formula, functional, remark, result
BiI3 (0001) with a PbS (111) overlayer, r2SCAN+rVV10, -, work of separation 0.22 J m-2; shortest interatomic distance across the interface 3.64 Å
Fm-3m Co2MnSi(110) on F-43m SiC(110), r2SCAN+rVV10, this method failed a lab check: work of separation, work of separation 2.89 J m-2
CuS (0001) with a HoRh (110) overlayer, r2SCAN+rVV10, -, work of separation 3.56 J m-2; shortest interatomic distance across the interface 2.33 Å; junction contact potential 0.0323 eV
"Pm-3m ZrIr3(100) on P63/mmc Ru(10-10), fit 3", r2SCAN+rVV10, -, work of separation 5.87 J m-2; shortest interatomic distance across the interface 2.55 Å; junction contact potential 0.289 eV
Sr3As4 (010) with a Bi2S3 (100) overlayer, r2SCAN+rVV10, -, work of separation 0.53 J m-2; shortest interatomic distance across the interface 2.78 Å
"R32 Ni3Se2(10-11) on P63/mmc Cr2AlC(0001), fit 3", r2SCAN+rVV10, -, work of separation 3.07 J m-2; shortest interatomic distance across the interface 2.30 Å; junction contact potential -0.0920 eV
ScNbO4 (010) with a SrZnF4 (101) overlayer, r2SCAN+rVV10, -, work of separation 1.27 J m-2; shortest interatomic distance across the interface 1.97 Å; interfacial dipole shift 0.62 eV
Ni2B (110) with a SrPd2 (111) overlayer, r2SCAN+rVV10, -, work of separation 2.58 J m-2; shortest interatomic distance across the interface 2.15 Å; junction contact potential -1.65 eV
Cu3Sn (001) with a Cr3C2 (001) overlayer, r2SCAN+rVV10, -, work of separation 2.99 J m-2; shortest interatomic distance across the interface 2.46 Å; junction contact potential 0.11 eV
"SrTiO3 (100) with a Bi2OS2 (001) overlayer, coincidence cell 2", r2SCAN+rVV10, -, work of separation 0.497 J m-2; shortest interatomic distance across the interface 2.86 Å; interfacial dipole shift -0.0261 eV
OsAl2 (101) with an Al5C3N (0001) overlayer, r2SCAN+rVV10, -, work of separation 2.04 J m-2; shortest interatomic distance across the interface 2.01 Å; interfacial dipole shift -1.24 eV
WS2 (0001) with a TiSi (001) overlayer, r2SCAN+rVV10, this method failed a lab check: work of separation, work of separation 0.59 J m-2
GaF3 (01-12) with a polar orthorhombic ZrO2 (100) overlayer, r2SCAN+rVV10, -, work of separation 1.97 J m-2; shortest interatomic distance across the interface 1.86 Å; interfacial dipole shift -1.76 eV
"NiAl (110) with a Pt (111) overlayer, coincidence cell 2", r2SCAN+rVV10, -, work of separation 4.38 J m-2; shortest interatomic distance across the interface 2.37 Å; junction contact potential 0.874 eV
"Cu (110) with a Nb2GaC (10-10) overlayer, coincidence cell 2", r2SCAN+rVV10, -, work of separation 2.89 J m-2; shortest interatomic distance across the interface 1.96 Å; junction contact potential -0.355 eV
MnPS3 (001) with a PbSe (100) overlayer, r2SCAN+rVV10, -, work of separation 0.322 J m-2; shortest interatomic distance across the interface 3.65 Å; interfacial dipole shift 0.0667 eV
Ca4Bi2O (001) with a Cu2SnTe3 (010) overlayer, r2SCAN+rVV10, this method failed a lab check: work of separation, work of separation 0.440 J m-2
Al4CO4 (110) with an AlGaN2 (010) [wurtzite (10-10)] overlayer, r2SCAN+rVV10, -, work of separation 1.42 J m-2; shortest interatomic distance across the interface 1.96 Å; interfacial dipole shift -0.888 eV
Sm (0001) with a Ti5Si3 (0001) overlayer, r2SCAN+rVV10, -, work of separation 2.84 J m-2; shortest interatomic distance across the interface 2.84 Å; junction contact potential 1.05 eV
W5Si3 (110) with a Cu (110) overlayer, r2SCAN+rVV10, -, work of separation 4.31 J m-2; shortest interatomic distance across the interface 2.30 Å; junction contact potential -0.199 eV
Si (100) with a RbTmS2 (10-11) overlayer, r2SCAN+rVV10, -, work of separation 0.94 J m-2; shortest interatomic distance across the interface 2.21 Å; interfacial dipole shift -2.41 eV
ZrCl2 (0001) with a GeSe (100) overlayer, r2SCAN+rVV10, -, work of separation 0.302 J m-2; shortest interatomic distance across the interface 3.47 Å; interfacial dipole shift 0.176 eV
In4Sn3O12 (001) with a Pt2Te3 (0001) overlayer, r2SCAN+rVV10, this method failed a lab check: work of separation, work of separation 0.46 J m-2
La2O2Te (103) with a TmNiSb (110) overlayer, r2SCAN+rVV10, -, work of separation 1.01 J m-2; shortest interatomic distance across the interface 2.16 Å; interfacial dipole shift 0.75 eV
Sn2S3 (001) with a BeS (110) overlayer, r2SCAN+rVV10, -, work of separation 0.21 J m-2; shortest interatomic distance across the interface 2.38 Å; interfacial dipole shift 0.29 eV
A15 W (100) with an Ir2Si (010) overlayer, r2SCAN+rVV10, -, work of separation 5.88 J m-2; shortest interatomic distance across the interface 2.50 Å; junction contact potential 0.127 eV
Pmmn Cu3Al(001) on I4/mmm NbPd3(112), r2SCAN+rVV10, -, work of separation 3.57 J m-2; shortest interatomic distance across the interface 2.45 Å; junction contact potential -0.52 eV
Co (0001) bonded to NbN (001), r2SCAN+rVV10, -, work of separation 2.60 J m-2; adhesion work (no more than twice the surface energy of the metal) 2.60 J m-2; Young's contact angle 89 °; interfacial distance 2.24 Å
Cmce Ga(001) on Pm-3m YMg(110), r2SCAN+rVV10, -, work of separation 2.24 J m-2; shortest interatomic distance across the interface 2.63 Å; junction contact potential 0.452 eV
"ScRh3 (111) with an Al (100) overlayer, coincidence cell 4", r2SCAN+rVV10, -, work of separation 4.24 J m-2; shortest interatomic distance across the interface 2.42 Å; junction contact potential -0.0336 eV
CaMg2N2 (0001) with a WS2 (0001) overlayer, r2SCAN+rVV10, -, work of separation 0.521 J m-2; shortest interatomic distance across the interface 2.84 Å; interfacial dipole shift 0.995 eV
CaCN2 (11-20) with a Ba3As2O8 (01-12) overlayer, r2SCAN+rVV10, -, work of separation 1.15 J m-2; shortest interatomic distance across the interface 2.22 Å; interfacial dipole shift -0.19 eV